When LaRu2Si2 [I4/mmm] is calculated with DFT (r2SCAN), the vibrational contribution to the free energy at 50 K is 42 meV atom⁻¹, the vibrational contribution to the free energy at 100 K is 40 meV atom⁻¹, the vibrational contribution to the free energy at 200 K is 25 meV atom⁻¹, the vibrational contribution to the free energy at 298 K is 1 meV atom⁻¹, the vibrational contribution to the free energy at 600 K is -114 meV atom⁻¹ and the vibrational contribution to the free energy at 1000 K is -324 meV atom⁻¹.

We ran DFT (r2SCAN) on orthorhombic Ir5CoTa2 [Amm2, no. 38] and found that its elastic tensor component C44 is 175 GPa, its elastic tensor component C55 is 147 GPa and its elastic tensor component C66 is 155 GPa.

When tetragonal ordered Ba3In0.5Al0.5 [I4/mmm, no. 139] is calculated with DFT (r2SCAN), the formation energy per atom is -0.18 eV/atom.

We ran r²SCAN shifted to the HSE06 gap on rhombohedral W3CeK2O12 [R-3m, no. 166] and found that its n_o(589 nm) is 2.18 and its RI at 589 nm (along c) is 2.26.

When tetragonal GaLaO2S [P4mm, no. 99] is calculated with r²SCAN shifted to the HSE06 gap, the n_o(589 nm) is 2.21 and the RI at 589 nm (along c) is 2.28.

We ran DFT (r2SCAN) on monoclinic GaCo2Zr2 [C2/c, no. 15] and found that its antiferromagnetic ordering temperature is 157 K, its mean-field transition temperature T_MF is 387 K, its Curie–Weiss θ is 221 K, its bandwidth of the spin-wave dispersion is 671 meV and its speed of the fastest magnons is 42 km/s.

When B on Si's site in orthorhombic Sr2Si [Pnma] (in the growth that favours it most) is calculated with r²SCAN with HSE06 band edges, the defect formation energy with E_F halfway between the VBM and CBM is 2.15 eV.

When the dilute limit of P doping in orthorhombic CoHfSi [Pnma, no. 62] is calculated with DFT (r2SCAN) (remark: it replaces Si), the solution energy referenced to the solute chemical potential at saturation is 0.03 eV and the relaxation volume ΔV_rel is -2.7 Å³ per solute atom.